{"formula": "AgCo₅Se₈", "sg": "Cm, monoclinic", "xc": "r²SCAN", "electronic density of states at the Fermi level N(EF) [per eV per atom]": 0.22}
{"formula": "Ti₂CuSn", "sg": "P4/mmm, tetragonal", "xc": "r²SCAN", "cell volume per atom [Å³ per atom]": 16.7}
{"formula": "dichromium triselenide (Cr₂Se₃)", "sg": "P-31c, trigonal", "xc": "r²SCAN", "electric field gradient Vzz at Se [×10²¹ V/m²]": 7.56, "η of the EFG at Se": 0.22}
{"formula": "CdYSn₂", "sg": "P4/mmm, tetragonal", "xc": "LDA", "lowest zone-centre optic mode frequency (negative when imaginary) [1/cm]": 84.65}